## Cr₂Pt₃Rh₃ (Pmmm)
r2SCAN meta-GGA results
remark: metallic, and in good metals electrons carry most of the heat
K/G: 1.81
longitudinal wave speed c_L: 5.26 km s⁻¹
shear-wave speed c_s: 2.97 km s⁻¹
average sound velocity: 3.30 km s⁻¹
θ_Debye: 406 K
minimum lattice thermal conductivity: 1.1 W m-1 K-1

## CrPd14Au (P4/mmm)
r2SCAN meta-GGA results
PDOS(E_F) of chromium 3d orbitals per eV per atom of Cr: 1.80
PDOS(E_F) of palladium 4d orbitals per eV per atom of Pd: 1.36
PDOS(E_F) of gold 5d orbitals per eV per atom of Au: 0.30

## Ag₂Cl₄CuLi (Pmn2₁)
r2SCAN meta-GGA results
principal component of the electric field gradient at the copper site: -0.62 ×10²¹ V/m²
copper electric field gradient (EFG) asymmetry parameter: 0.51
magnitude of the Cu quadrupole coupling constant: 3.32 MHz
highest pure quadrupole resonance frequency of copper: 1.73 MHz

## rubidium tetrachloromanganate(II) (I4/mmm)
r2SCAN+U+rVV10 results
vibrational free energy at 50 K: 21 meV/atom
vibrational free energy at 100 K: 15 meV/atom
vibrational free energy at 200 K: -12 meV/atom
vibrational free energy at 298 K: -51 meV/atom
vibrational free energy at 600 K: -213 meV/atom
vibrational free energy at 1000 K: -488 meV/atom

## Cd₃MgS₄ (P4̄3m), F substituting for S, growth conditions giving the lowest defect formation energy
r2SCAN+rVV10 with HSE06 band edges results
E_f(q = +1, E_F = E_VBM): -0.01 eV
E_f(q = -1, E_F = E_VBM): 4.39 eV

## FeTiZn₂ (F4̄3m)
r2SCAN meta-GGA results
bulk modulus B: 114 GPa

## Nb₂O₁₅Pb₂Se₄ (C2/c)
vdW-DF-cx results
theoretical smallest valence-to-conduction band separation at the same k-point: 2.67 eV

## Ge₁₀Rh₄Yb₅ (P4/mbm)
r2SCAN meta-GGA results
density of states at the Fermi energy including spin-orbit interaction: 1.70 per eV per atom

## RbMnCmWO6 (P21)
r2SCAN+U results
average Bader charge of Rb: 0.87 e
average Bader charge of Mn: 1.52 e
average Bader charge of Cm: 2.14 e
average Bader charge of W: 3.14 e
average Bader charge of O: -1.28 e

## AgBr₂Li₄N (R3̄m), in the unit cell of NaLi₄NBr₂
HSE06 hybrid DFT results
softest optical mode frequency at q = 0 (negative if unstable): 48.70 cm^-1

## GaIn₂Zn (R3m)
r2SCAN meta-GGA results
magnitude of the Ga quadrupole coupling constant: 29.1 MHz
highest pure quadrupole resonance frequency of gallium: 14.6 MHz

## Ga2(SO4)(TeO3)(OH)2 (P21/m)
r2SCAN+rVV10 results
magnitude of the S quadrupole coupling constant: 5.32 MHz
highest pure quadrupole resonance frequency of sulfur: 2.85 MHz

## Cu₂InZr (100) surface (Fm3̄m), terminated by half a layer of Cu over ZrIn
r2SCAN meta-GGA results
shift of the outer Cu atoms toward the vacuum, relative to the slab midplane: -0.22 Å

## Co₃La₄O₁₂Ru (P1̄)
r2SCAN+U results
mean atomic volume: 12.1 Å³ per atom

## K2TeO3 (P-3), F on O's site
r2SCAN with HSE06 band edges results
zero-phonon energy for hole capture at a centre of charge -1: 2.92 eV
relaxation energy for hole capture in charge state -1: 0.78 eV
average vibrational quantum for hole capture by a center of charge -1: 52 meV
classical barrier for nonradiative hole capture in charge state -1: 1.46 eV
emission peak energy for radiative hole capture in charge state -1: 2.14 eV
spectral width of the emission at room temperature (h⁺ capture, initial q = -1): 0.54 eV

## Co₄Ti₅W (P4/mmm)
r2SCAN meta-GGA results
remark: doubtful: the cells may be in different spin or electronic states, so their differences needn't come from the stated change
reflectivity at 589 nm: 52.36 %
refractive index at 193 nm: 0.845

## Ca2Ta2O6F (Fd-3m)
r2SCAN meta-GGA results
transport spin polarisation P_t (negative for minority spin): 38 %
minimum plasma frequency over all directions: 0.50 eV
free-carrier plasma frequency along the direction where it is highest: 0.50 eV
resistivity scaling figure of merit ρ_0 × λ: 219.3 10⁻¹⁶ Ω m²
best-axis ρλ product: 219.3 10⁻¹⁶ Ω m²
ρ_0λ along the worst transport axis: 219.3 10⁻¹⁶ Ω m²

## rock-salt barium oxide (Fm3̄m), p-type transport
r2SCAN + spin-orbit coupling results
Seebeck coefficient α for a doping density of 1e+18/cm³ at room temperature: 657 μV K⁻¹
Seebeck coefficient α for a doping density of 1e+19/cm³ at room temperature: 459 μV K⁻¹
Seebeck coefficient α for a doping density of 1e+20/cm³ at room temperature: 267 μV K⁻¹
Seebeck coefficient α for a doping density of 1e+21/cm³ at room temperature: 109 μV K⁻¹

## largely disordered Au3Al on amorphous Al2O3 with 4.5 O/nm² between them
r2SCAN meta-GGA results
remark: a learned potential made the glass
vacuum work function of the separated metal slab: 5.641 eV

## Cl₇Cs₂Mn₂ (Cmmm)
r2SCAN meta-GGA results
T_N: 194 K
mean-field transition temperature T_MF: 494 K
bandwidth of the spin-wave dispersion: 102 meV
spin-wave velocity along the fastest direction: 17 km s⁻¹
minimum magnon velocity v_min: 4.6 km s⁻¹

## PdPt₄Rh₄ (I4/mmm)
r2SCAN meta-GGA results
principal component of the electric field gradient at the rhodium site: 0.38 ×10²¹ V/m²
palladium electric field gradient (EFG) asymmetry parameter: 0.00

## AgBaSbSe₃ (P2₁/m)
r2SCAN+rVV10 results
bandgap pressure coefficient α_P: 26.1 meV/GPa
theoretical volumetric deformation potential of the energy gap: -0.91 eV
hydrostatic bulk modulus: 34.7 GPa

## barium zincate (P3₁21), O vacancy
r2SCAN with HSE06 band edges results
remark: further charges may be stable
charge-state transition level (2+/+) referenced to the VBM: 2.01 eV
charge-state transition level (2+/+) under the CBM: 1.92 eV
charge-state transition level (+/0) referenced to the VBM: 2.37 eV
charge-state transition level (+/0) under the CBM: 1.57 eV

## Cu2ZnAs2 (P21/c)
r2SCAN+rVV10 results
mean atomic volume: 17.1 Å³ per atom